DFT results

CaMgAg$_{2}$ in Fm$\bar{3}$m
functional: r2SCAN
unit-cell volume (Z = 4): 346.6 Å³